Crystal & Symmetry & Theory & Unit-cell volume [Å³] & Number of atoms in the cell \\
\hline
CaFeSi & P6̄m2, No. 187 & r2SCAN & 63.66 & 3 \\